Calculated properties

With DFT (LDA), we obtain for alpha-calcium (uniaxial [111] strain of -1.5%) a DOS near E_F (about ±0.2 eV) of 1.181 states/eV per atom, an average v_F of 2.917 10⁵ m/s, an orientationally averaged unscreened plasma frequency of 3.143 eV, a free-carrier plasma energy in the ab plane of 3.227 eV, a c-axis unscreened plasma energy of 2.969 eV and a direction-averaged ρλ of 15.57 10⁻¹⁶ Ω m².

Calculations on α-palladium(II) chloride with r²SCAN+rVV10 yield a B/G of 2.15, a longitudinal sound velocity v_L of 2.90 km/s, a transverse wave speed c_T of 1.55 km/s, an average sound velocity of 1.73 km/s, a Debye characteristic temperature of 183 K and an amorphous limit of the lattice thermal conductivity of 0.42 W m-1 K-1.

Calculations on C6H12N2O4Pd [P-1] with r²SCAN+rVV10 yield a pressure coefficient of the band gap dE_g/dP of -43.5 meV/GPa, a computed dE_g/d ln V of 0.74 eV, a computed volume deformation potential of the minimum direct band gap of 0.70 eV and a bulk modulus of elasticity of 17.1 GPa.

With DFT-r2SCAN, we obtain for cubic BaAg₅ [F-43m] a DOS near E_F (about ±0.2 eV) of 0.648 states/eV per atom.

With DFT-r2SCAN, we obtain for ZnSc4Se3 [Cmmm] an electronic density of states at the Fermi level N(E_F) of 0.33 per eV per atom.

Calculations on Ca2RuCu3Ga4 [P-4m2] with DFT-r2SCAN yield an imaginary part of the dielectric constant due to interband transitions at 3 eV of 8.2 and an imaginary part of the dielectric constant due to interband transitions at 5 eV of 6.6.

With PET-OMat-S (machine-learned potential), we obtain for tetragonal PbCoS₂ [P4/nmm] a G_VRH of 15.73 GPa, a VRH Young's modulus of 43.48 GPa, a stiffness matrix element C11 of 102.9 GPa, a stiffness matrix element C12 of 61.92 GPa, a stiffness matrix element C13 of 35.75 GPa and a stiffness matrix element C33 of 88.67 GPa.

Calculations on monoclinic Sr₂SnAsP [P2₁/m] with DFT-HSE06 yield a computed electronic band gap of 0.78 eV.

With DFT-r2SCAN, we obtain for trigonal PdIrSbO₆ [P-31c] a Sb 5p PDOS per atom integrated over occupied states of 1.0, a DOS-weighted average of E − E_F over occupied Sb 5p states of -6.29 eV, an O 2p PDOS per atom integrated over occupied states of 4.9 and a DOS-weighted average of E − E_F over occupied O 2p states of -4.39 eV.

Calculations on rhombohedral NaIn₂UCl₆ [R3] with r²SCAN+U yield a V/N of 31.4 A^3/atom.

Calculations on an Al_Ga center in cubic ordered Ga₀.₇₅Al₀.₂₅Sb [P-43m] (under the most favorable growth conditions for the defect) with r²SCAN+rVV10 with HSE06 band edges yield a defect formation enthalpy with the Fermi energy at midgap of 0.04 eV.

Calculations on monoclinic MnAl₃N₄ [Pm] with DFT-r2SCAN yield a K_0 of 195 GPa.

Calculations on monoclinic ordered W₀.₅Mo₀.₅S₂ [Pm] with HSE06+D3 yield a ΔH_f of -0.94 eV atom⁻¹.

Calculations on tetragonal SrLaGe₄ [I-4m2] with DFT-r2SCAN yield a Sr 4d partial density of states at the Fermi level per eV per Sr atom of 0.17, a La 5d partial density of states at the Fermi level per eV per La atom of 0.50, a La 4f partial density of states at the Fermi level per eV per La atom of 0.13, a Ge 4s partial density of states at the Fermi level per eV per Ge atom of 0.069 and a Ge 4p partial density of states at the Fermi level per eV per Ge atom of 0.21.

With a learned potential, we obtain for amorphous 76.5SiO₂·23.5Al₂O₃ a mass density of 2.380 g/cm^3, a total atomic number density of 71.117 atoms/nm³ and a mean cation coordination number of 4.084.

With DFT-r2SCAN, we obtain for tetragonal Sr₂MgNi₃Sn₄ [P-4m2] a Sr 4d partial density of states at the Fermi level per eV per Sr atom of 0.41, a Ni 3d partial density of states at the Fermi level per eV per Ni atom of 0.61, a Sn 5s partial density of states at the Fermi level per eV per Sn atom of 0.034 and a Sn 5p partial density of states at the Fermi level per eV per Sn atom of 0.48.

Calculations on monoclinic La₂CoCu [P2₁/m] with DFT-r2SCAN yield a V/N of 23.7 A^3/atom.

Calculations on monoclinic ordered Zr₀.₂₅Ti₀.₇₅SiO₄ [C2] with rigid-ion Morse (force field) (remark: doubtful: it relaxed to a cell whose proportions differ from the given one's by over 8%) yield a K_0 of 139 GPa.

With HSE06 with spin–orbit coupling, we obtain for orthorhombic BaCu₂P₄ [Fddd] a Seebeck coefficient at zero doping and 300 K with 1/τ(E) ∝ DOS(E) of 8 uV/K, a Seebeck coefficient at zero doping and 600 K with 1/τ(E) ∝ DOS(E) of 10 uV/K and a Seebeck coefficient at zero doping and 900 K with 1/τ(E) ∝ DOS(E) of 6 uV/K.

With DFT-r2SCAN, we obtain for trigonal HfTaN [P3m1] a V/N of 14.3 A^3/atom.

Calculations on ScNbIr2Sb2 [Pmn21] with HSE06 with spin–orbit coupling yield an intrinsic σ/τ at 600 K of 0.00054 ×10¹⁸ per Ω m s and an intrinsic σ/τ at 900 K of 0.021 ×10¹⁸ per Ω m s.

With r²SCAN+rVV10 with HSE06 band edges, we obtain for a S_O center in monoclinic C₁₆H₆O₈Pb₂ [C2/m] (8j site at (0.2, 0.19, 0.79)) an ε(+1/0) − E_v of 0.36 eV, an E_c − ε(+1/0) of 2.89 eV, an ε(0/-1) − E_v of 2.92 eV and an E_c − ε(0/-1) of 0.33 eV.

Calculations on Cmcm YSi(010) on F-43m BN(110) with r²SCAN+rVV10 with HSE06 band edges (remark: this method failed a lab check: a barrier's change between two metals on one substrate) yield an n-type SBH of 2.18 eV and a p-type SBH of 3.62 eV.

Calculations on hexagonal CoGe (cobalt monogermanide) [P6/mmm] with DFT-r2SCAN yield a V/N of 13.5 A^3/atom.

With r²SCAN+rVV10, we obtain for Mg4MnTe5 [I-4] a Mn quadrupolar coupling magnitude of 0.334 MHz and a highest nuclear quadrupole resonance frequency of manganese of 0.100 MHz.

With r²SCAN+rVV10, we obtain for dimorphite (tetraarsenic trisulfide) a shear modulus G of 7 GPa and an E-modulus of 17 GPa.

With r²SCAN+U, we obtain for rhombohedral KBe₂VF₈ [R-3] a ΔH_f of -3.35 eV atom⁻¹.

Calculations on columbite cobalt niobate with r²SCAN+U shifted to the HSE06 gap yield a zero-frequency electronic refractive index of 2.28, an electronic dielectric constant of 5.22, a n(589 nm) of 2.37, a long-wavelength birefringence of 0.100, a birefringence at 589 nm of 0.110 and an Abbe number of 21.

Calculations on triclinic Mo₂NiRh₉ [P-1] with DFT-r2SCAN yield an electronic density of states at the Fermi level N(E_F) of 1.04 per eV per atom.

Calculations on hexagonal Na₃Ca₃InP₄ [P6₃mc] with DFT-r2SCAN yield an electron effective mass in the ab plane of 0.40 mₑ and a conduction-band effective mass along c of 0.49 mₑ.

Calculations on BaYNiO4 [Cmcm] with r²SCAN+U yield a V/N of 13.1 A^3/atom.

With DFT-r2SCAN, we obtain for Al-vacancy-assisted migration of Al-site Ge in θ-alumina (q = -2) a barrier to migration in the [0 1 0] direction of 3.01 eV, a maximum saddle-point energy of jumps in which the solute moves of 3.01 eV, an upper-bound migration barrier for 2D percolation within the (1 0 0) plane of 3.51 eV and a 3D migration energy E_m (upper bound) of 3.55 eV.